Computed values

Calculations on CdRbSb in P6$_3$/mmc, No. 194 with r²SCAN+rVV10 yield a m$_e$* of 0.05 m₀.

Calculations on zircon-type ScPO$_4$ in I4$_1$/amd, No. 141 (ε = +2.4% along [100], all other strain components zero) with DFT (PBEsol) (remark: doubtful) yield a m$_e$* of 4.13 m₀.

Calculations on ZrO2 in Pca21 (+3% biaxial strain in the (010) plane) with r2SCAN meta-GGA yield a m$_e$* of 1.31 m₀.

With r²SCAN+rVV10, we obtain for InTlAt$_2$ in R$\bar{3}$m, No. 166 a m$_e$* of 0.25 m₀.

Calculations on Cs$_5$AsS$_4$Cl$_2$ in Amm2, No. 38 with r²SCAN+rVV10 yield a m$_e$* of 1.60 m₀.

With r²SCAN+rVV10, we obtain for BeRb$_2$Te$_2$ in Ibam, No. 72 a m$_e$* of 0.66 m₀.

With r2SCAN meta-GGA, we obtain for Ca$_3$SrGe$_2$ in Pmc2$_1$, No. 26 a m$_e$* of 0.29 m₀.

With MS0, we obtain for AuCa$_2$O$_2$Cl in R$\bar{3}$m, No. 166 a m$_e$* of 0.53 m₀.

Calculations on K$_2$GePoO$_6$ in R3, No. 146 with r2SCAN meta-GGA yield a m$_e$* of 0.65 m₀.

Calculations on MoNaCsBr$_6$ in P312, No. 149 with r²SCAN+U+rVV10 yield a m$_e$* of 2.70 m₀.

With r²SCAN+rVV10, we obtain for AgIn5Se8 in C2 a m$_e$* of 0.14 m₀.

Calculations on GaLuRb$_2$Br$_6$ in R$\bar{3}$, No. 148 with HSE06 hybrid DFT yield a m$_e$* of 0.65 m₀.

With DFT (PBEsol), we obtain for HgZnSeS in Cc (remark: doubtful: the gap is so narrow that the bands may be inverted) a m$_e$* of 0.03 m₀.

With PBEsol+D3(BJ), we obtain for BiLuBa$_2$O$_6$ in C2/m, No. 12 a m$_e$* of 0.34 m₀.

Calculations on Pu$_3$PbK$_4$O$_{12}$ in Im$\bar{3}$m, No. 229 with r2SCAN meta-GGA yield a m$_e$* of 3.40 m₀.

Calculations on MgBe2TeO6 in C2/c with r2SCAN meta-GGA yield a m$_e$* of 0.53 m₀.

Calculations on TaK$_2$Br$_2$Cl$_4$ in C2/m, No. 12 with r²SCAN+rVV10 yield a m$_e$* of 3.60 m₀.

With r2SCAN meta-GGA, we obtain for CuLa$_5$S$_8$ in I$\bar{4}$, No. 82 a m$_e$* of 0.93 m₀.

With r²SCAN+rVV10, we obtain for PdMgCsCl$_6$ in C2, No. 5 a m$_e$* of 7.90 m₀.

Calculations on C$_{10}$H$_7$N$_3$ in P$\bar{1}$, No. 2 with TASK (remark: doubtful) yield a m$_e$* of 8.54 m₀.

With r²SCAN+rVV10, we obtain for CsTl2SbBr6 in R3 a m$_e$* of 2.10 m₀.

Calculations on Ni$_3$P$_2$Se$_8$ in P$\bar{3}$m1, No. 164 with r²SCAN+rVV10 yield a m$_e$* of 0.36 m₀.

With r²SCAN+rVV10, we obtain for ReK$_3$S$_4$ in Cmc2$_1$, No. 36 a m$_e$* of 1.80 m₀.

Calculations on Y3Si2N3O4 in I-4m2 with r²SCAN+D3(BJ)-ATM yield a m$_e$* of 0.45 m₀.

With TASK, we obtain for Ga$_2$In$_3$P$_2$As$_3$ in C2, No. 5 a m$_e$* of 0.08 m₀.

With r2SCAN meta-GGA, we obtain for SnGa$_4$O$_8$ in C2/m, No. 12 a m$_e$* of 0.28 m₀.

With r²SCAN+SOC, we obtain for CuYSSe in Cmm2, No. 35 a m$_e$* of 0.36 m₀.

Calculations on C$_{12}$H$_7$N$_3$OS in Cc, No. 9 with r²SCAN+rVV10 yield a m$_e$* of 4.20 m₀.

With r²SCAN+rVV10, we obtain for HgGeF5 in P-1 a m$_e$* of 1.00 m₀.

Calculations on beta-CuRbC$_2$ with r2SCAN meta-GGA yield a m$_e$* of 0.48 m₀.

With r2SCAN meta-GGA, we obtain for Ti$_2$Ba$_5$N$_6$ in P$\bar{1}$, No. 2 a m$_e$* of 1.10 m₀.

With r²SCAN+rVV10, we obtain for SbSeS5 in P1 a m$_e$* of 0.92 m₀.